Calculations on orthorhombic La3GaO6 (space group Cmc2_1) with DFT (r2SCAN) (remark: signs depend on the cell's orientation) yield a piezoelectric matrix element e15 (stress-charge form) of 0.20 C/m², a piezoelectric matrix element e24 (stress-charge form) of 0.09 C/m², a piezoelectric matrix element e31 (stress-charge form) of -0.22 C/m², a piezoelectric matrix element e32 (stress-charge form) of -0.38 C/m² and a piezoelectric matrix element e33 (stress-charge form) of -0.06 C/m². With HSE06+SOC, we obtain for the In0.3125Al0.6875P/In0.4375Al0.5Ga0.0625P interface, pseudomorphic on In0.3125Al0.6875P(001) an electron barrier from In0.3125Al0.6875P into In0.4375Al0.5Ga0.0625P of 0.107 eV, a hole barrier from In0.3125Al0.6875P into In0.4375Al0.5Ga0.0625P of -0.103 eV, a calculated bandgap of In0.3125Al0.6875P of 2.186 eV and a calculated bandgap of In0.4375Al0.5Ga0.0625P of 2.190 eV.